DFT results

r2SCAN predicts that Cu2Pb2PBi3 (space group #5) has a unit-cell volume (Z = 2) of 480.4 Å³.
HSE06 gives Al4GeO4 (space group #36) a unit-cell volume (36 atoms) of 561.2 Å³.
MEAM (force field) predicts that MnFeNi2 (space group #119) (remark: not the ground state) has a unit-cell volume (8 atoms) of 92.75 Å³ and a volume per atom of 11.59 Å³.
r2SCANh gives LaNiB3O7 (space group Cmme) a unit-cell volume of 434.4 Å³ and a number of atoms in the cell of 48.
r2SCAN predicts that Ba2Sn3O8 (space group #12) has a unit-cell volume of 422.0 Å³, a number of atoms in the cell of 26 and a volume per atom of 16.23 Å³.
HSE06 predicts that BeCdZn2Te4 (space group #8) has a unit-cell volume (16 atoms) of 459.2 Å³.
r2SCAN predicts that Ce2GeO2 (space group #139) has a unit-cell volume (Z = 2) of 194.8 Å³.
PBEsol+D3 predicts that SiBr3 (space group #148) has a unit-cell volume (hexagonal axes, 24 atoms) of 757.0 Å³.
SevenNet-l3i5+D3(BJ) (machine-learned potential) predicts that SeAsPO6F2 (space group #143) has a unit-cell volume of 153.6 Å³, a number of atoms in the cell of 11 and a volume per atom of 13.96 Å³.
r2SCAN gives Ir2CoNi (space group #119) (remark: doubtful: a missing or small moment may come from starting with too little spin, or none) a unit-cell volume of 98.22 Å³, a number of formula units Z of 2 and a volume per atom of 12.28 Å³.
SevenNet-l3i5 (machine-learned potential) gives NiZn (space group #166) a unit-cell volume (hexagonal axes) of 73.61 Å³ and a number of atoms in the cell of 6.
MACE-MPA-0+D3(BJ) (machine-learned potential) gives Ag2Au2TeSe (space group #35) a unit-cell volume of 300.2 Å³ and a number of formula units Z of 2.
PBEsol predicts that antifluorite Na2S has a unit-cell volume (12 atoms) of 273.4 Å³.
PBEsol gives In4P2NSb (space group #156) a unit-cell volume (Z = 1) of 197.7 Å³.
r2SCAN gives Ni4Hf4S11 (space group #164) a unit-cell volume of 386.7 Å³ and a number of atoms in the cell of 19.
r2SCAN+rVV10 gives AgCaF3 (space group #161) a unit-cell volume (hexagonal axes) of 454.8 Å³ and a number of formula units Z of 6.
HSE06 gives NaGaSi (space group P63/mmc) a unit-cell volume of 137.7 Å³ and a number of formula units Z of 2.
PBEsol gives ScInN2 (space group #166) a unit-cell volume (hexagonal axes) of 142.6 Å³, a number of atoms in the cell of 12 and a volume per atom of 11.88 Å³.
PBEsol predicts that In2GaN3 (space group #156) has a unit-cell volume (6 atoms) of 84.72 Å³.
LDA gives Al2PN (space group #115) a unit-cell volume of 58.00 Å³ and a number of formula units Z of 1.
r2SCAN gives In2Ga3N5 (space group #160) a unit-cell volume (hexagonal axes, 30 atoms) of 390.7 Å³ and a volume per atom of 13.02 Å³.
r2SCAN gives CuMn2(HAsO4)2(OH)2 (space group #14) a unit-cell volume of 414.2 Å³ and a number of formula units Z of 2.
r2SCAN gives TiW2NbC4 (space group Pmm2) a unit-cell volume (Z = 1) of 86.73 Å³ and a volume per atom of 10.84 Å³.
PBE predicts that Tb2V2Hg (space group #10) has a unit-cell volume (5 atoms) of 112.7 Å³.